[r²SCAN+rVV10] molybdenum (110)–rutile-structured titanium dioxide (100) interface (remark: this method failed a lab check: a work of adhesion's change between two substrates): work of separation = 1.91 J/m², work of adhesion (at most twice the metal's surface energy) = 1.91 J/m², contact angle = 116 degrees
[r²SCAN+rVV10] sodium chloride (100) (Fm3̄m)/Bi₂GeO₅ (100) (Cmc2₁): work of separation = 0.758 J/m², shortest distance across = 2.30 Å, interface dipole = -0.811 eV
[r²SCAN+rVV10] sodium chloride (100) (Fm3̄m)/strontium oxide (100) (Fm3̄m): work of separation = 0.289 J/m², shortest distance across = 2.47 Å, interface dipole = 0.0711 eV
[r²SCAN+rVV10] tantalum carbide (100) (Fm3̄m)/HgIn (112̄0) (R3̄m): work of separation = 1.16 J/m², shortest distance across = 2.43 Å, contact potential = -0.275 eV
[r²SCAN+rVV10] P21/m MoTe2(001) on Fm-3m CaSe(100) (remark: this method failed a lab check: work of separation): work of separation = 0.310 J/m²
[r²SCAN+rVV10] Fdd2 Ba3P4(110) on C2/m Ga2O3(100): work of separation = 0.71 J/m², shortest distance across = 2.36 Å, interface dipole = -0.97 eV
[r²SCAN+rVV10] Fm-3m Pt(110) on P42/mnm MoO2(100), fit 3: work of separation = 1.50 J/m², shortest distance across = 1.99 Å, contact potential = -0.680 eV
[r²SCAN+rVV10] potassium bromide (100) (Fm3̄m)/Ba₃GeO (010) (Pnma): work of separation = 0.387 J/m², shortest distance across = 2.65 Å, interface dipole = 0.0137 eV